Computed values

compound	space group	theory	result
CuAgGa2Se4	I-4	LDA+U	unit cell volume (16 atoms) 355.8 Å³; volume per atom 22.24 Å³
CaRu2P2	I4/mmm	r2SCAN meta-GGA	unit cell volume (10 atoms) 161.3 Å³; volume per atom 16.13 Å³